First-principles data

When Fe replacing Ni (Fe_Ni) in In5Ni2Zr (#12) (on 1 of 8 sublattice sites) is calculated with HISS, the DOS near E_F (about ±0.4 eV) is 0.240 states/eV per atom, the DOS spin polarization near E_F is -2.58 %, the net spin magnetization integrated over the cell is 2.995 μB and the largest local spin magnetic moment μ_spin is 2.887 μB.
We ran r2SCAN+rVV10 with HSE06 band edges on N on Te's site in Cu2CdSnTeSe3 (Cm) and found that its acceptor level (-1/0) above E_v is 0.04 eV and its acceptor level (-1/0) below E_c is 0.56 eV.
When Al0.6875Ga0.3125P0.875Sb0.125/aluminum phosphide grown on AlP(001) is calculated with HSE06 + spin-orbit coupling, the barrier height for electrons going from Al0.6875Ga0.3125P0.875Sb0.125 to AlP is -0.128 eV, the barrier height for holes going from Al0.6875Ga0.3125P0.875Sb0.125 to AlP is 0.751 eV, the computed band gap E_g of Al0.6875Ga0.3125P0.875Sb0.125 is 1.627 eV and the computed band gap E_g of AlP is 2.250 eV.
We ran HSE12 on Ba2Se3(010) (#36) (film 13.2 angstroms in thickness) and found that its surface ionization potential (IP) is 4.80 eV.
We ran r²SCAN on TiNiSi-type AlPdY and found that its Δ_SC is 0.019 meV, its London penetration length is 66 nm, its superconducting coherence length is 3600 nm, its phonon-enhanced Sommerfeld coefficient is 4.4 mJ/(K² mol of formula units), its total DOS at the Fermi level (both spins) is 0.45 per eV per atom and its Drude plasma frequency is 3.5 eV.
We ran HSE on CePbNa2Se4 (#10) and found that its computed energy band gap is 1.04 eV.
We ran r²SCAN on Ni2ReTi3 (#123) and found that its min. optical phonon freq. at Γ (imag. as negative) is 100.3 cm⁻¹.
We ran HSE on Ag substituting for Cd (site 3 of 8) in Cd4SSe3 (P3m1) (1 in 24) and found that its computed largest energy gap near the Fermi level is 1.299 eV and its computed electronic gap between occupied and empty levels is 0.000 eV.
When MoZr2C2N (#164) is calculated with vdW-DF-cx, the DOS near E_F (about ±0.2 eV) is 0.349 states/eV per atom.
We ran r2SCAN + spin-orbit coupling on La17Al4Ge9N33 (F-43m) and found that its valence-band spin splitting is 0.00 meV and its magnitude of the conduction-band spin splitting is 0.00 meV.
We ran LDA on a thin (100)-oriented layer of Ba2As (ca. 10 Å thick, outermost barium exchanged for lanthanum) and found that its DOS near E_F (about ±0.2 eV) is 0.584 states/eV per atom.
When MoPdSr2O6 (#12) is calculated with HSE, the computed energy band gap is 2.46 eV.